First-principles data

Q: What does GGA-PBEsol give for calcite-type ScBO3 in R-3c?
A: The lowest optical phonon at the zone centre (negative if imaginary) is 175.2 cm⁻¹, the mean linear thermal expansion coefficient at 300 K is 4.686 10⁻⁶/K, the mean Grüneisen parameter at 300 K is 0.879, the heat capacity at constant pressure at 300 K is 80.00 J/(mol K) and the entropy at 298.15 K is 69.30 J/(mol K).
In the lab, it shows a linear thermal expansion coefficient of 9.72 10⁻⁶/K (calcite type, along c, 298 K).

Task: estimate the PBEsol, harmonic result for NaMgAlF6 in Imma.
Answer: ratio of the lowest phonon gap's upper edge to its lower (1 if there is no gap) by PBEsol 1, zero-point energy by PBEsol 58.0 meV per atom and vibrational entropy at 298 K by PBEsol 198.9 J/(mol K)

Task: estimate the PET-OMAD-S (machine-learned potential) result for LiMgAs in F-43m.
Answer: mean linear thermal expansion coefficient at 300 K 15.36 10⁻⁶/K, mean Grüneisen parameter at 300 K 1.173, heat capacity at constant pressure at 300 K 68.40 J/(mol K) and entropy at 298.15 K 81.60 J/(mol K)

Q: What does r²SCAN, quasi-harmonic to first order, at constant pressure, with the electrons' part, if any give for TmRu3B2 in P6/mmm?
A: The heat capacity at constant pressure at 300 K by r2SCAN is 132.0 J/(mol K).

Task: estimate the r²SCAN+rVV10, quasi-harmonic to first order, at constant pressure result for barium disulfide (BaS2) in C2/c, #15.
Answer: heat capacity at constant pressure at 300 K by r2SCAN 70.5 J/(mol K)

Task: estimate the a learned potential, harmonic, at constant volume, on a structure that the potential relaxed and DFT didn't result for KCuAlF6 in P4mm, #99.
Answer: harmonic heat capacity at 298 K by a learned potential 183.6 J/(mol K)

Task: estimate the a learned potential, harmonic, on a structure that the potential relaxed and DFT didn't result for Na2GeO3 in Cmc21 (element: Na).
Answer: ratio of the lowest phonon gap's upper edge to its lower (1 if there is no gap) by a learned potential 1.06, zero-point energy by a learned potential 64.5 meV per atom, vibrational entropy at 298 K by a learned potential 125.4 J/(mol K), mean frequency of Na's vibrations by a learned potential 208 cm⁻¹ and root-mean-square displacement of Na along one axis at 298 K by a learned potential 0.110 Å

Task: estimate the GGA-PBEsol result for ScOs2 in P63/mmc, #194.
Answer: mean linear thermal expansion coefficient at 300 K 6.449 10⁻⁶/K, mean Grüneisen parameter at 300 K 2.013, heat capacity at constant pressure at 300 K 73.89 J/(mol K) and entropy at 298.15 K 107.22 J/(mol K)